{"compound": "BiMnO₂F", "space_group": "Cm", "method": "r2SCAN+rVV10", "crystal density [g/cm3]": 7.06, "E_coh per atom [eV per atom]": 4.45}
{"compound": "Zn₂OSe", "space_group": "I4̄2d", "method": "r2SCAN", "crystal density [g/cm3]": 5.71, "E_compound − E_competing phases [meV atom⁻¹]": 102, "E_coh per atom [eV per atom]": 3.22}